PBE+D3(BJ) predicts that SnZrHfSe6 (P312, #149) has a unit-cell volume of 225.2 Å³, a number of atoms in the cell of 9 and a volume per atom of 25.02 Å³.

r2SCAN predicts that PrCsS2 (R-3m, #166) has a cell volume (hexagonal axes) of 380.2 Å³ and a number of formula units Z of 3.

vdW-DF3-opt1 predicts that PtBa2 (R-3m, #166) has a unit-cell volume (hexagonal axes, 9 atoms) of 381.4 Å³.

PET-MAD-S 1.6 (machine-learned potential) predicts that trisodium phosphide (Na3P) (Immm, #71) has a volume of the conventional unit cell of 164.2 Å³ and a number of formula units Z of 2.

PBEsol gives Hg2Au3AgO8 (P-1, #2) a conventional cell volume (Z = 1) of 182.3 Å³.

r2SCAN predicts that CuYSe2 (P21/c, #14) has a unit cell volume (16 atoms) of 338.2 Å³.

optB86b-vdW gives GaYCaSi (Amm2, #38) a unit cell volume of 185.9 Å³, a number of atoms in the cell of 8 and a volume per atom of 23.24 Å³.

r²SCAN+rVV10 predicts that InPO4 (P21/c) has a cell volume of 303.1 Å³ and a number of atoms in the cell of 24.

GFN1-xTB (tight binding) gives 2H-SiGe a unit-cell volume of 92.64 Å³ and a number of formula units Z of 2.

BEEF-vdW gives Zr2Ge (I4/mcm, #140) a conventional cell volume (12 atoms) of 242.1 Å³.

PBEsol predicts that Mo2WCrO12 (Imm2, #44) has a conventional cell volume (32 atoms) of 441.5 Å³ and a volume per atom of 13.80 Å³.

r2SCAN predicts that NH6AsO4 (I-42d) has a unit cell volume of 448.3 Å³ and a number of formula units Z of 4.

LDA gives CrPdOSe (Pm) a unit cell volume of 54.09 Å³, a number of atoms in the cell of 4 and a volume per atom of 13.52 Å³.

r2SCAN gives Fe3Mn3SbP2 (P-6, #174) a cell volume of 114.7 Å³, a number of atoms in the cell of 9 and a volume per atom of 12.75 Å³.

r2SCAN gives Au3Pt3Zr2 (R32, #155) a unit cell volume (hexagonal axes) of 424.1 Å³ and a number of atoms in the cell of 24.

SevenNet-l3i5 (machine-learned potential) predicts that elemental tantalum (Ta) (Fm-3m, #225) has a unit-cell volume of 75.39 Å³ and a number of atoms in the cell of 4.

r2SCAN gives In3Y2N5 (R3m, #160) a unit cell volume (hexagonal axes) of 502.5 Å³, a number of atoms in the cell of 30 and a volume per atom of 16.75 Å³.

LDA predicts that ScHBrI (R3m, #160) has a volume of the unit cell (hexagonal axes, Z = 3) of 241.1 Å³ and a volume per atom of 20.09 Å³.

PBEsol gives BaTl2Te4 (Cccm) a unit cell volume (28 atoms) of 1042 Å³ and a volume per atom of 37.21 Å³.

SevenNet-l3i5 (machine-learned potential) gives manganese diselenide (MnSe2) (Pa-3, #205) a cell volume (12 atoms) of 234.2 Å³.

rigid-ion Morse (force field) predicts that SiGeO4 (F-43m, #216) has a conventional cell volume (24 atoms) of 452.7 Å³.

MACE-MPA-0 (machine-learned potential) gives Pd5NiCo6Fe3 (Cm, #8) a unit cell volume of 388.6 Å³, a number of atoms in the cell of 30 and a volume per atom of 12.95 Å³.

PBEsol gives Nb3Ta3C2N (P3, #143) a volume of the unit cell (9 atoms) of 121.4 Å³ and a volume per atom of 13.48 Å³.

PET-MAD-S 1.6 (machine-learned potential) predicts that rhombohedral tetraaluminium tricarbide has a volume of the conventional unit cell (hexagonal axes, 21 atoms) of 242.1 Å³ and a volume per atom of 11.53 Å³.

PBEsol predicts that V2As (Pmmn, #59) has a conventional cell volume of 80.82 Å³ and a number of atoms in the cell of 6.

r²SCAN+rVV10 gives K2TlBi (Fm-3m) a unit cell volume (16 atoms) of 566.6 Å³.

PET-OMAD-S (machine-learned potential) predicts that GaTlLi2Se4 (C2, #5) has a cell volume of 397.6 Å³, a number of atoms in the cell of 16 and a volume per atom of 24.85 Å³.

PET-OMAD-S (machine-learned potential) predicts that La3CI5 (P-1, #2) has a unit cell volume (Z = 2) of 651.8 Å³.

PET-OMat-S (machine-learned potential) predicts that NiReP (P-62m, #189) has a unit cell volume of 108.5 Å³, a number of atoms in the cell of 9 and a volume per atom of 12.06 Å³.

mBEEF predicts that WMoIn2N6 (R3, #146) has a cell volume V (hexagonal axes) of 368.7 Å³, a number of formula units Z of 3 and a volume per atom of 12.29 Å³.

r²SCAN+SOC gives K2H2Te (C2/c, #15) a conventional cell volume (Z = 4) of 550.4 Å³ and a volume per atom of 27.52 Å³.

r2SCAN gives Mo3V (Fm-3m, #225) a unit cell volume of 239.8 Å³, a number of atoms in the cell of 16 and a volume per atom of 14.99 Å³.